First-principles data

r2SCAN run on PbZrSi2O7 in C2, #5, in the CaZrSi2O7 lattice finished: theoretical E_gap = 4.2 eV
r2SCAN+rVV10 run on LiSnBr3 in Cmc21, #36 finished: work function difference ΔΦ between the two faces of the monolayer = 0.32 eV, monolayer thickness between outermost atomic centers = 3.15 Å, centre-to-centre layer separation in the crystal = 5.48 Å, closest atomic contact between neighboring layers = 3.42 Å
HSE06 run on Sc3IrGa2Al3 in P-62m, #189 finished: theoretical E_gap = 0.0 eV
r2SCAN run on Ti5Ni4Ru in P4/mmm finished: reflectance at a wavelength of 450 nm = 51 %, reflectance at a wavelength of 550 nm = 43 %, reflectance at a wavelength of 633 nm = 37 %, reflectance at a wavelength of 650 nm = 38 %